At the r2SCAN+rVV10 level, F1 O4 Pb1 Re1 in #12 shows an electron mass within layers of 3.1 m_e, an electron density of states mass of 2.5 m_e, an effective density of conduction states at 300 K of 9.8e+19 per cm³, a distance to the next conduction band of 0.25 eV, a hole mass of 1.8 m_e and a hole mass within layers of 1.7 m_e.